Calculated properties

Crystal	Space group	System	Method	Remark	Result
intermetallic Ca2Pd2Cu	Immm, #71	(100) facet, 4.2 Å thick	DFT (PBEsol)	doubtful	electronic density of states near the Fermi level (within about 0.2 eV) 0.539 states/eV per atom
Ni3Al2Bi	P-6m2	-	DFT (PBEsol)	-	electronic density of states near the Fermi level (within about 0.2 eV) 0.410 states/eV per atom; shear modulus (VRH average) 55.45 GPa; aggregate Young's modulus Y (VRH) 145.6 GPa; elastic stiffness constant C11 211.0 GPa; elastic stiffness constant C12 102.1 GPa; elastic stiffness constant C13 71.02 GPa
Y2MnPt3Si4 (yttrium manganese platinum silicide)	P-4m2, #115	-	SG4	-	electronic density of states near the Fermi level (within about 0.2 eV) 0.497 states/eV per atom
intermetallic Ta3Pd2	I4/mmm, #139	(100)-plane biaxial strain: -3%	DFT (PBEsol)	-	electronic density of states near the Fermi level (within about 0.2 eV) 0.733 states/eV per atom; strain energy 17.72 meV atom⁻¹; half-trace of the in-plane stress tensor (compression negative) -5.481 GPa
intermetallic TiIr2Zn	P4/mmm, #123	-	r2SCAN+SOC	-	electronic density of states near the Fermi level (within about 0.2 eV) 0.120 states/eV per atom
HfFeBC	P4/nmm, #129	-	r2SCAN+SOC	not the ground state	electronic density of states near the Fermi level (within about 0.2 eV) 0.265 states/eV per atom; highest spin moment of any atom 1.638 μ_B; maximum on-site orbital magnetic moment (absolute value) 0.035 μ_B
BaSnZnSb2 (barium tin zinc antimonide)	Cmc21, #36	P = 1 GPa	HSE06 hybrid DFT	-	electronic density of states near the Fermi level (within about 0.2 eV) 0.086 states/eV per atom
MgScPtAu	F-43m	on the lattice of MgScPtCu	r2SCAN+rVV10	-	electronic density of states near the Fermi level (within about 0.2 eV) 0.410 states/eV per atom; Fermi velocity averaged over the Fermi surface 9.389 10⁵ m/s